Computed values

SnAl3RuNi4La6 [P-6m2] / r2SCAN meta-GGA / density of states at the Fermi level with spin-orbit coupling: 0.86 per eV per atom
Nb2TaTe4S2 [P3m1] / r2SCAN+rVV10 / density of states at the Fermi level with spin-orbit coupling: 0.58 per eV per atom
NbHfSb [Pmmn] / r2SCAN meta-GGA / density of states at the Fermi level with spin-orbit coupling: 0.34 per eV per atom
Ni8Hf3Mg [R3m] / r2SCAN meta-GGA / density of states at the Fermi level with spin-orbit coupling: 0.54 per eV per atom / cohesive energy including spin-orbit coupling: 5.12 eV per atom
InBi3Ag3S8 [R-3m] / r2SCAN meta-GGA / density of states at the Fermi level with spin-orbit coupling: 0.27 per eV per atom
Zn3Au2Ca [C2/m] / r2SCAN meta-GGA / density of states at the Fermi level with spin-orbit coupling: 0.30 per eV per atom
AuSb2 [Cmcm] / r2SCAN+rVV10 / density of states at the Fermi level with spin-orbit coupling: 0.36 per eV per atom
Ti2MnTe6 [P-3m1] / r2SCAN+rVV10 / density of states at the Fermi level with spin-orbit coupling: 0.49 per eV per atom